DFT results

- vacancy-ordered double perovskite Rb2TiBr6, electrons in the conduction band: HSE06 + spin-orbit coupling S (300 K, doping 1e+18 cm⁻³) -731 uV/K, S (300 K, doping 1e+19 cm⁻³) -532 uV/K, S (300 K, doping 1e+20 cm⁻³) -335 uV/K, S (300 K, doping 1e+21 cm⁻³) -145 uV/K
- NH4Al(CO3)(OH)2 [Pnma], electrons in the conduction band: r²SCAN + spin-orbit coupling S (300 K, doping 1e+18 cm⁻³) -435 uV/K, S (300 K, doping 1e+19 cm⁻³) -242 uV/K, S (300 K, doping 1e+20 cm⁻³) -88 uV/K, S (300 K, doping 1e+21 cm⁻³) -37 uV/K
- Ag2CdSiTe2Se2 [Fmm2], electrons in the conduction band: HSE06 + spin-orbit coupling S (300 K, doping 1e+18 cm⁻³) -236 uV/K, S (300 K, doping 1e+19 cm⁻³) -84 uV/K, S (300 K, doping 1e+20 cm⁻³) -39 uV/K
- huanzalaite (MgWO4), electrons in the conduction band: HSE06 + spin-orbit coupling S (300 K, doping 1e+18 cm⁻³) -617 uV/K, S (300 K, doping 1e+19 cm⁻³) -420 uV/K, S (300 K, doping 1e+20 cm⁻³) -231 uV/K, S (300 K, doping 1e+21 cm⁻³) -95 uV/K
- Ga2AlTe3 [C2/m], holes in the valence band: HSE06 + spin-orbit coupling S (300 K, doping 1e+18 cm⁻³) 499 uV/K, S (300 K, doping 1e+19 cm⁻³) 304 uV/K, S (300 K, doping 1e+20 cm⁻³) 124 uV/K, S (300 K, doping 1e+21 cm⁻³) 26 uV/K
- CdInPSe [R3m], holes: r²SCAN + spin-orbit coupling (remark: The undoped crystal's own electrons and holes change the coefficient by 10 μV/K or more up to 10¹⁸ per cm³ at 900 K, and the second set's often at heavier doping and lower temperature too. Those values hang on the gap, and on giving electrons and holes the same relaxation time. r2SCAN usually makes a gap too narrow. HSE06 gives these bands a gap of 1.29 eV) S (300 K, doping 1e+18 cm⁻³) 469 uV/K, S (300 K, doping 1e+19 cm⁻³) 283 uV/K, S (300 K, doping 1e+20 cm⁻³) 136 uV/K, S (300 K, doping 1e+21 cm⁻³) 54 uV/K
- ordered Hg0.5Cd0.5Te [P3m1], holes in the valence band: r²SCAN + spin-orbit coupling (remark: The undoped crystal's own electrons and holes change the coefficient by 10 μV/K or more up to 10¹⁹ per cm³ at 300 K, up to 10¹⁹ at 600 K and up to 10²⁰ at 900 K, and the second set's often at heavier doping and lower temperature too. Those values, of which some even have their sign reversed, hang on the gap, and on giving electrons and holes the same relaxation time. r2SCAN usually makes a gap too narrow. HSE06 gives these bands a gap of 0.34 eV) S (300 K, doping 1e+18 cm⁻³) 22 uV/K, S (300 K, doping 1e+19 cm⁻³) 202 uV/K, S (300 K, doping 1e+20 cm⁻³) 101 uV/K, S (300 K, doping 1e+21 cm⁻³) 25 uV/K
- CsLuCdTe3 [Cmcm], holes in the valence band: r²SCAN + spin-orbit coupling S (300 K, doping 1e+18 cm⁻³) 414 uV/K, S (300 K, doping 1e+19 cm⁻³) 225 uV/K, S (300 K, doping 1e+20 cm⁻³) 87 uV/K, S (300 K, doping 1e+21 cm⁻³) 21 uV/K
- Li4Pt3Si [R32], holes in the valence band: HSE06 + spin-orbit coupling S (300 K, doping 1e+18 cm⁻³) 0 uV/K, S (300 K, doping 1e+19 cm⁻³) 0 uV/K, S (300 K, doping 1e+20 cm⁻³) 0 uV/K, S (300 K, doping 1e+21 cm⁻³) 3 uV/K
- Bi2Sn3Te2S4 [R-3m], electrons: HSE06 + spin-orbit coupling S (300 K, doping 1e+18 cm⁻³) -162 uV/K, S (300 K, doping 1e+19 cm⁻³) -104 uV/K, S (300 K, doping 1e+20 cm⁻³) -36 uV/K
- Y4Al4O11 [Pm], holes in the valence band: r²SCAN + spin-orbit coupling S (300 K, doping 1e+18 cm⁻³) 521 uV/K, S (300 K, doping 1e+19 cm⁻³) 326 uV/K, S (300 K, doping 1e+20 cm⁻³) 150 uV/K, S (300 K, doping 1e+21 cm⁻³) 36 uV/K
- BaSi6N8 [Imm2], electrons in the conduction band: r²SCAN + spin-orbit coupling S (300 K, doping 1e+18 cm⁻³) -578 uV/K, S (300 K, doping 1e+19 cm⁻³) -380 uV/K, S (300 K, doping 1e+20 cm⁻³) -191 uV/K, S (300 K, doping 1e+21 cm⁻³) -49 uV/K
- ThGeO4 [I4_1/amd], electrons in the conduction band: HSE06 + spin-orbit coupling S (300 K, doping 1e+18 cm⁻³) -404 uV/K, S (300 K, doping 1e+19 cm⁻³) -213 uV/K, S (300 K, doping 1e+20 cm⁻³) -70 uV/K
- Cu2HgO4 [I4_1/a], electrons in the conduction band: HSE06 + spin-orbit coupling S (300 K, doping 1e+18 cm⁻³) -592 uV/K, S (300 K, doping 1e+19 cm⁻³) -394 uV/K, S (300 K, doping 1e+20 cm⁻³) -198 uV/K, S (300 K, doping 1e+21 cm⁻³) -48 uV/K
- Cd2ZnTe3 [Cc], holes in the valence band: HSE06 + spin-orbit coupling S (300 K, doping 1e+18 cm⁻³) 460 uV/K, S (300 K, doping 1e+19 cm⁻³) 267 uV/K, S (300 K, doping 1e+20 cm⁻³) 103 uV/K, S (300 K, doping 1e+21 cm⁻³) 29 uV/K
- K2PdF4 [C2/m], electrons in the conduction band: HSE06 + spin-orbit coupling (remark: The electrons are so heavy that they may hop rather than move in bands, which the calculation assumes) S (300 K, doping 1e+18 cm⁻³) -779 uV/K, S (300 K, doping 1e+19 cm⁻³) -580 uV/K, S (300 K, doping 1e+20 cm⁻³) -382 uV/K, S (300 K, doping 1e+21 cm⁻³) -185 uV/K
- MgSi2B12 [Pnma], holes: HSE06 + spin-orbit coupling S (300 K, doping 1e+18 cm⁻³) 629 uV/K, S (300 K, doping 1e+19 cm⁻³) 431 uV/K, S (300 K, doping 1e+20 cm⁻³) 236 uV/K, S (300 K, doping 1e+21 cm⁻³) 61 uV/K
- C4H5AgN2 [P2_1/c], holes in the valence band: r²SCAN + spin-orbit coupling S (300 K, doping 1e+18 cm⁻³) 664 uV/K, S (300 K, doping 1e+19 cm⁻³) 466 uV/K, S (300 K, doping 1e+20 cm⁻³) 275 uV/K, S (300 K, doping 1e+21 cm⁻³) 105 uV/K
- ordered Hg0.5Cd0.5S [Pna2_1], holes in the valence band: HSE06 + spin-orbit coupling S (300 K, doping 1e+18 cm⁻³) 554 uV/K, S (300 K, doping 1e+19 cm⁻³) 358 uV/K, S (300 K, doping 1e+20 cm⁻³) 177 uV/K, S (300 K, doping 1e+21 cm⁻³) 58 uV/K
- SrSiN2 [P2_1/c], electrons in the conduction band: r²SCAN + spin-orbit coupling S (300 K, doping 1e+18 cm⁻³) -395 uV/K, S (300 K, doping 1e+19 cm⁻³) -207 uV/K, S (300 K, doping 1e+20 cm⁻³) -89 uV/K, S (300 K, doping 1e+21 cm⁻³) -54 uV/K
- Cu2InAlSe3S [P1], holes in the valence band: HSE06 + spin-orbit coupling S (300 K, doping 1e+18 cm⁻³) 536 uV/K, S (300 K, doping 1e+19 cm⁻³) 343 uV/K, S (300 K, doping 1e+20 cm⁻³) 179 uV/K, S (300 K, doping 1e+21 cm⁻³) 72 uV/K
- MgAl2S4 [R-3m], holes: HSE06 + spin-orbit coupling S (300 K, doping 1e+18 cm⁻³) 625 uV/K, S (300 K, doping 1e+19 cm⁻³) 429 uV/K, S (300 K, doping 1e+20 cm⁻³) 246 uV/K, S (300 K, doping 1e+21 cm⁻³) 82 uV/K
- YGeF7 [P2_1], electrons in the conduction band: HSE06 + spin-orbit coupling S (300 K, doping 1e+18 cm⁻³) -457 uV/K, S (300 K, doping 1e+19 cm⁻³) -263 uV/K, S (300 K, doping 1e+20 cm⁻³) -99 uV/K, S (300 K, doping 1e+21 cm⁻³) -21 uV/K
- Li5NCl2 [R-3m], electrons in the conduction band: r²SCAN + spin-orbit coupling S (300 K, doping 1e+18 cm⁻³) -496 uV/K, S (300 K, doping 1e+19 cm⁻³) -300 uV/K, S (300 K, doping 1e+20 cm⁻³) -128 uV/K, S (300 K, doping 1e+21 cm⁻³) -37 uV/K